Simulation summary

Formula & Symmetry & Case & Functional & Result \\
\hline
SnIrSe & P21/c & 300 K & r²SCAN & median free path (heat carriers) 110 nm; median speed (heat carriers) 2.5 km/s; median lifetime (heat carriers) 35 ps \\
SrCu2AsF8 & P-1 & - & HSE06 & net moment 0.08 μB per atom \\